Calculated properties

crystal & symmetry & system & functional & result \\
\hline
Sr$_2$CaBN$_3$(110) surface & P4/mmm, #123 & slab thickness = 7.8 Å & HSE06 & mean distance to the nearest neighbour 1.933 Å; distance between the film's outermost nuclei 5.409 Å; shortest distance between two atoms 1.346 Å \\
NiPtIr$_{12}$ & P-1, #2 & in the NiPtCu$_{12}$ lattice & r2SCAN & mean distance to the nearest neighbour 2.519 Å; mean distance from the Ir site to its 12 nearest neighbours 2.549 Å \\
PtCuAl2 & Imm2 & on the lattice of NiCuAl2 & PBEsol & mean distance to the nearest neighbour 2.497 Å; mean distance from the Pt site to its 12 nearest neighbours 2.630 Å \\
Al$_2$S$_2$ClBr & Cm, #8 & +2.4% biaxial (010) strain at constant perpendicular cell length & HSE06+D3 & mean distance to the nearest neighbour 2.207 Å; shortest distance from Br to its first shell of neighbours 2.241 Å; longest distance from Br to its first shell of neighbours 2.241 Å \\
CsNaHgTe$_2$(100) surface & I-4m2, #119 & slab thickness = 4.8 Å & HSE06 & mean distance to the nearest neighbour 3.010 Å; distance between the film's outermost nuclei 6.742 Å; shortest distance between two atoms 2.746 Å \\
HgCd$_3$S$_3$Te & P3m1, #156 & in the HgMg$_3$S$_3$Te lattice & PBEsol & mean distance to the nearest neighbour 2.523 Å; mean distance from the Cd site to its 4 nearest neighbours 2.574 Å \\
Y$_5$AlN$_6$ & Cmmm, #65 & in the Sc$_5$AlN$_6$ lattice & r2SCAN & mean distance to the nearest neighbour 2.138 Å; mean distance from the Y site to its 6 nearest neighbours 2.239 Å \\
MgAgCl3 & P21/m & (001) surface, 17.7 Å film & PBEsol & mean distance to the nearest neighbour 2.459 Å; distance between the film's outermost nuclei 14.53 Å; shortest distance between two atoms 2.427 Å \\
Pd$_6$CuAl$_2$(100) surface & Fmmm, #69 & slab thickness = 4.0 Å & r2SCAN & mean distance to the nearest neighbour 2.496 Å; distance between the film's outermost nuclei 2.186 Å; shortest distance between two atoms 2.481 Å \\
Y2Au2Bi & P4/mbm & (101) surface, 10.3 Å film & r2SCAN & mean distance to the nearest neighbour 2.886 Å; distance between the film's outermost nuclei 9.263 Å; shortest distance between two atoms 2.787 Å \\
NiCoSi & P4/nmm, #129 & in the RuCoSi lattice & PBEsol & mean distance to the nearest neighbour 2.283 Å; mean distance from the Ni site to its 9 nearest neighbours 2.588 Å \\
HfNb$_5$ & Cmmm, #65 & in the TaNb$_5$ lattice & PBEsol & mean distance to the nearest neighbour 2.804 Å; mean distance from the Hf site to its 8 nearest neighbours 2.868 Å \\
zinc-blende GaN & - & +1.2% shear, axes [110] and [001] & r2SCAN & mean distance to the nearest neighbour 1.947 Å; shortest distance from Ga to its first shell of neighbours 1.947 Å; longest distance from Ga to its first shell of neighbours 1.956 Å \\
Rh$_5$Cu(110) surface & C2/m, #12 & slab thickness = 6.8 Å & r2SCAN & mean distance to the nearest neighbour 2.551 Å; distance between the film's outermost nuclei 5.422 Å; shortest distance between two atoms 2.527 Å \\
Ti$_4$Mg$_3$ & P6/mmm, #191 & in the Ti$_4$Al$_3$ lattice & r2SCAN & mean distance to the nearest neighbour 2.528 Å; mean distance from the Mg site to its 12 nearest neighbours 2.796 Å \\
TiCu$_4$Cd & F-43m, #216 & in the ZrCu$_4$Cd lattice & r2SCAN & mean distance to the nearest neighbour 2.613 Å; mean distance from the Ti site to its 16 nearest neighbours 2.934 Å \\
Ta5Fe & P4/mmm & +2.4% biaxial strain in the (100) plane, other dimensions held & r2SCAN & mean distance to the nearest neighbour 2.817 Å; shortest distance from Ta to its first shell of neighbours 2.755 Å; longest distance from Ta to its first shell of neighbours 3.520 Å \\
Nb$_2$Fe$_3$Ni & R-3m, #166 & magnetic moments in a 120° arrangement & PBEsol & mean distance to the nearest neighbour 2.489 Å \\
MgCd$_2$F$_6$ & P-31m, #162 & in the MgZn$_2$F$_6$ lattice & PBEsol & mean distance to the nearest neighbour 1.947 Å; mean distance from the Cd site to its 6 nearest neighbours 2.136 Å \\
Zr$_2$NiSbP & P6$_3$/mmc, #194 & +3.6% biaxial (0001) strain at constant perpendicular cell length & r2SCAN & mean distance to the nearest neighbour 2.661 Å; shortest distance from Sb to its first shell of neighbours 2.978 Å; longest distance from Sb to its first shell of neighbours 2.978 Å \\
BiIn$_3$Se$_6$(010) surface & P2$_1$/m, #11 & slab thickness = 8.3 Å & r2SCAN & mean distance to the nearest neighbour 2.601 Å; distance between the film's outermost nuclei 8.392 Å; shortest distance between two atoms 2.515 Å \\
ZnPb$_3$O$_4$ & Pmm2, #25 & in the ZnSn$_3$O$_4$ lattice & r2SCAN+rVV10 & mean distance to the nearest neighbour 2.107 Å; mean distance from the Pb site to its 4 nearest neighbours 2.277 Å \\
AuGaSTe & R3m, #160 & in the InGaSTe lattice & r2SCAN+D3(BJ) & mean distance to the nearest neighbour 2.449 Å; mean distance from the Au site to its 4 nearest neighbours 2.373 Å \\
In6GaSn2 & C2/m & (100) surface, 18.6 Å film & PBEsol & mean distance to the nearest neighbour 3.098 Å; distance between the film's outermost nuclei 16.57 Å; shortest distance between two atoms 2.932 Å \\